DFT results

We ran r²SCAN with HSE06 band edges on Mn on the Sn site (Mn_{Sn}) in SnMgAg2S4 (I-4) (under the most favorable growth conditions for the defect) (remark: further charges may be stable) and found that its formation energy with Fermi level at valence band top (charge -1) is 2.04 eV and its formation energy with Fermi level at valence band top (charge -2) is 3.73 eV.

When BiRbTe2 (R-3m) is calculated with HSE06, the calculated band gap is 1.6 eV.